Calculated properties

According to DFT-PBEsol, MoFe2B4 (No. 71) has a conventional cell volume (Z = 2) of 113.4 Å³. At the optB88-vdW level, hexagonal Ni2In shows a volume of the unit cell of 85.32 Å³, a number of atoms in the cell of 6 and a volume per atom of 14.22 Å³. At the r²SCAN-L level, B2 CoAl (Pm-3m) shows a unit cell volume of 22.58 Å³ and a number of atoms in the cell of 2. At the DFT-r2SCAN level, Na2Gd2Ti3O10 (No. 139) shows a unit cell volume (Z = 2) of 408.7 Å³ and a volume per atom of 12.02 Å³.